First-principles data

Within HSE06 hybrid DFT, intermetallic Zr6CuSn [Pm-3] is found to have a calculated bandgap of 0.00 eV. Ti3SeBr7 [P3] was studied in HSE06 hybrid DFT, where its calculated bandgap equals 2.27 eV. UNi2B2C [I4/mmm] was studied in r2SCAN meta-GGA, where its calculated bandgap equals 0.00 eV. Y2H2TeSe3 [Pm] was studied in GLLB-SC, where its calculated bandgap equals 2.41 eV.